Simulation summary

Ti$_{6}$AuZn$_{5}$ (space group Cmmm, orthorhombic)
functional: DFT-r2SCAN
per-atom electron population of the occupied Ti(3d) states: 3.1
normalized first moment of the occupied Ti 3d projected density of states about E$_{F}$: -1.47 eV
per-atom electron population of the occupied Au(5d) states: 9.5
normalized first moment of the occupied Au 5d projected density of states about E$_{F}$: -5.37 eV
per-atom electron population of the occupied Zn(3d) states: 9.9
normalized first moment of the occupied Zn 3d projected density of states about E$_{F}$: -7.24 eV

PbNi$_{2}$F$_{9}$ (space group C2, monoclinic)
functional: r²SCAN+U
per-atom electron population of the occupied Pb(6s) states: 0.8
centre of gravity of the occupied Pb 6s states with respect to the top of the valence band: -8.00 eV
per-atom electron population of the occupied Pb(6p) states: 0.6
centre of gravity of the occupied Pb 6p states with respect to the top of the valence band: -4.72 eV
per-atom electron population of the occupied Ni(3d) states: 8.0
centre of gravity of the occupied Ni 3d states with respect to the top of the valence band: -2.66 eV

Y2InTe4 (space group Fd-3m)
functional: r²SCAN+rVV10
per-atom electron population of the occupied Te(5p) states: 4.6
normalized first moment of the occupied Te 5p projected density of states about E$_{F}$: -3.18 eV

Co(H$_{2}$SeO$_{3}$)$_{2}$Cl$_{2}$·2H$_{2}$O (space group P2$_{1}$/c, monoclinic)
functional: r²SCAN+U+rVV10
per-atom electron population of the occupied Co(3d) states: 7.2
centre of gravity of the occupied Co 3d states with respect to the top of the valence band: -2.19 eV
per-atom electron population of the occupied H(1s) states: 0.3
centre of gravity of the occupied H 1s states with respect to the top of the valence band: -7.29 eV
per-atom electron population of the occupied Se(4p) states: 2.1
centre of gravity of the occupied Se 4p states with respect to the top of the valence band: -5.71 eV

C$_{16}$H$_{12}$MnN$_{2}$O$_{4}$ (space group P-1, triclinic)
functional: r²SCAN+rVV10
per-atom electron population of the occupied C(2p) states: 2.5
centre of gravity of the occupied C 2p states with respect to the top of the valence band: -6.09 eV
per-atom electron population of the occupied O(2p) states: 4.8
centre of gravity of the occupied O 2p states with respect to the top of the valence band: -4.53 eV

Hg₂UF₆ (space group No. 162)
functional: r²SCAN+rVV10
per-atom electron population of the occupied Hg(5d) states: 10
normalized first moment of the occupied Hg 5d projected density of states about E$_{F}$: -5.90 eV
per-atom electron population of the occupied U(6d) states: 1.3
normalized first moment of the occupied U 6d projected density of states about E$_{F}$: -5.36 eV
per-atom electron population of the occupied U(5f) states: 2.4
normalized first moment of the occupied U 5f projected density of states about E$_{F}$: -2.59 eV

Sc$_{4}$V$_{2}$Al$_{3}$C$_{3}$ (space group C2/c, monoclinic)
functional: DFT-r2SCAN
per-atom electron population of the occupied C(2p) states: 3.4
normalized first moment of the occupied C 2p projected density of states about E$_{F}$: -3.07 eV

C$_{11}$H$_{10}$N$_{2}$O (space group Cc, monoclinic)
functional: r²SCAN+rVV10
per-atom electron population of the occupied C(2p) states: 2.8
centre of gravity of the occupied C 2p states with respect to the top of the valence band: -4.72 eV
per-atom electron population of the occupied H(1s) states: 0.7
centre of gravity of the occupied H 1s states with respect to the top of the valence band: -5.69 eV
per-atom electron population of the occupied O(2p) states: 4.7
centre of gravity of the occupied O 2p states with respect to the top of the valence band: -2.79 eV